compound; space group; functional; remark; energy relative to the P4/mmm ordering [meV/atom]
HfTaMn₂; Cmmm; r²SCAN; doubtful: it includes the strain energy of another functional's geometry; 5.491